## BaPbSc4O8 in Pm, #6
DFT-PBEsol results
unit cell volume: 251.1 Å³
number of atoms in the cell: 14

## HfZr2SiN2 in Amm2
DFT-PBEsol results
unit cell volume: 198.6 Å³
number of atoms in the cell: 12

## AgMnO2 in P63/mmc, #194
LDA+U results
unit cell volume: 95.62 Å³
number of formula units Z: 2
volume per atom: 11.95 Å³

## GaAsTe2 in R-3m, #166
DFT-PBEsol results
unit cell volume (hexagonal axes, 12 atoms): 303.6 Å³

## Cs2ZnCl3F2 in Amm2, #38
DFT-PBEsol results
unit cell volume (Z = 2): 419.4 Å³

## BeCu2GeS4 in Fmm2, #42
DFT-PBEsol results
remark: doubtful: it relaxed to a cell whose proportions differ from the given one's by over 8%
unit cell volume: 539.1 Å³
number of atoms in the cell: 32
volume per atom: 16.85 Å³

## SiGe7 in P3m1
GFN1-xTB (tight binding) results
unit cell volume: 192.2 Å³
number of formula units Z: 1

## Mg2SeS in P4/mmm, #123
DFT-PBE results
unit cell volume (4 atoms): 77.62 Å³

## V4ZnCuC2 in P-6m2, #187
DFT-r2SCAN results
unit cell volume (8 atoms): 92.51 Å³
volume per atom: 11.56 Å³

## tetragonal BaPbO3 in I4/mcm
DFT-PBEsol results
unit cell volume: 313.0 Å³
number of formula units Z: 4

## C14H16Cu2N8S4 in P-1, #2
rVV10 results
unit cell volume: 480.1 Å³
number of atoms in the cell: 44
volume per atom: 10.91 Å³

## PdGa in Pm-3m, #221
MS1 results
unit cell volume (Z = 1): 28.79 Å³

## Mn2FeAs in F-43m, #216
DFT-PBEsol results
unit cell volume: 179.1 Å³
number of formula units Z: 4

## BN in Fmm2
optB88-vdW results
unit cell volume: 71.08 Å³
number of formula units Z: 4

## PtZrIrS5 in C2/m
r2SCAN+rVV10 results
unit cell volume (Z = 16): 2450 Å³
volume per atom: 19.14 Å³

## Ga2AlSb3 in P3m1, #156
DFT-r2SCAN results
unit cell volume: 348.5 Å³
number of atoms in the cell: 12
volume per atom: 29.04 Å³